DFT results

We ran r²SCAN+rVV10 on Cu2AlBS4 [I-4, #82] and found that its density is 3.81 g/cm3, its energy above the convex hull of competing phases is 12 meV atom⁻¹ and its cohesive energy per atom is 4.52 eV atom⁻¹.
We ran r²SCAN+U on CuMnCr2O6 [R3, #146] and found that its density is 5.47 g/cm3.
We ran SCAN on BaSr4Ti8Sn3O24 [Pmm2, #25] and found that its density is 5.11 g/cm3.
We ran r2SCAN on SrRuO3 [Cmcm] and found that its density is 6.47 g/cm3, its energy above the convex hull of competing phases is 33 meV atom⁻¹ and its cohesive energy per atom is 5.34 eV atom⁻¹. As measured, SrRuO3 (orthorhombic, Pnma) has a density of 6.484 g/cm³.